DFT results

| Formula | Space group | Theory | Remark | Volume of the conventional unit cell [Å³] | Number of formula units Z |
|---|---|---|---|---|---|
| LuMgTiH7 | P21/c | r²SCAN+rVV10 | - | 654.4 | 8 |
| TiMnIr6 | P-6m2 | OFR2 | doubtful | 110.9 | 1 |